PET-OMat-S (machine-learned potential) predicts that FeNiO<sub>2</sub> in R-3m has a unit cell volume (hexagonal axes) of 120.1 Å³, a number of formula units Z of 3 and a volume per atom of 10.01 Å³. r²SCAN+D3(BJ) predicts that C10F8N2 in P21/c has a unit cell volume of 526.9 Å³ and a number of formula units Z of 2. AM05 gives AgZnAsO<sub>4</sub> in I-4 a unit cell volume of 208.6 Å³, a number of formula units Z of 2 and a volume per atom of 14.90 Å³. r²SCAN+U predicts that Ti8O13 in R-3 has a unit cell volume (hexagonal axes, 63 atoms) of 759.2 Å³ and a volume per atom of 12.05 Å³. DFT-PBEsol gives Li4In2Al2Se3S5 in P1 a unit cell volume of 354.3 Å³ and a number of formula units Z of 1. DFT (r2SCAN) predicts that ScAlCO in P63mc has a unit cell volume of 92.80 Å³ and a number of atoms in the cell of 8. DFT-PBEsol predicts that YGa<sub>2</sub>Si<sub>2</sub> in P-3m1 has a unit cell volume (5 atoms) of 97.88 Å³. DFT-PBE gives NaW<sub>2</sub>O<sub>6</sub> in P4/mmm a unit cell volume of 115.4 Å³, a number of formula units Z of 1 and a volume per atom of 12.82 Å³.